{"formula": "NaBiGe2Cl8", "sg": "P-1", "xc": "HSE06 hybrid DFT", "calculated bandgap energy [eV]": 3.4}
{"formula": "NaLi₂NpI₆", "sg": "R3, #146", "xc": "HSE06 hybrid DFT", "calculated bandgap energy [eV]": 3.5}
{"formula": "half-Heusler TaCoSn", "sg": "F-43m", "case": "(311) surface, ending in half a plane of Sn over Co, from the bulk band edges", "xc": "r2SCAN meta-GGA", "surface electron affinity [eV]": 3.8}
{"formula": "Sc₃MoCo₄", "sg": "P4/mmm, #123", "xc": "r2SCAN meta-GGA", "cell volume per atom [A^3/atom]": 15}
{"formula": "TiCuAu", "sg": "I4mm, #107", "xc": "r2SCAN meta-GGA", "Ti 3d partial density of states at the Fermi level per eV per Ti atom": 0.83, "Cu 3d partial density of states at the Fermi level per eV per Cu atom": 0.052, "Au 5d partial density of states at the Fermi level per eV per Au atom": 0.046}
{"formula": "wurtzite MgSe", "sg": "P6₃mc, #186", "case": "holes in the valence band", "xc": "HSE06 with spin–orbit coupling", "(PF/τ)_max (300 K) [×10¹⁰ W/(m K² s)]": 7.5, "(PF/τ)_max (600 K) [×10¹⁰ W/(m K² s)]": 22, "(PF/τ)_max (900 K) [×10¹⁰ W/(m K² s)]": 42}
{"formula": "AgCoF₄", "sg": "C2/m, #12", "xc": "r2SCAN+U", "hole effective mass along [010] [mₑ]": 1.7, "hole effective mass along a [mₑ]": 23}
{"formula": "BiSb₃S₆", "sg": "P2₁/m, #11", "xc": "r2SCAN+rVV10 shifted to the HSE06 gap", "calculated optical absorption onset relative to E_g [eV]": 0.37, "threshold energy for direct absorption of 10 per micrometer [eV]": 2.42, "coefficient of direct absorption for 589 nm light [per μm]": 3.4, "ideal PCE at 0.5 μm absorber thickness (direct transitions only) [%]": 21.6}